Computed values

We ran G₀W₀@r2SCAN on sodium yttrium sulfate (C2/m) and found that its calculated Eg^G₀W₀ is 9.03 eV.
When Ca4N2S (Pnma) is calculated with G₀W₀@r2SCAN, the calculated Eg^G₀W₀ is 3.23 eV.
When InAl2N3 (Cm) is calculated with G₀W₀@r2SCAN, the calculated Eg^G₀W₀ is 3.27 eV.